Q: What does the RPA on a reaction (on r²SCAN's orbitals) give for Pt1 Sr1 Zn4 (P-6m2)?
A: The ΔE_rxn (RPA) for loss of Zn(s) is 0.11 eV per Zn atom.